Computed values

Q: What does r²SCAN give for Bi2 Ce1 Li3 (P-3m1) (evaluated at temperature T = 300 K)?
A: The wavenumber below which modes carry 50% of the heat in a polycrystal with 100 nm grains is 47 cm-1 and the wavenumber below which modes carry 90% of the heat in a polycrystal with 100 nm grains is 77 cm-1.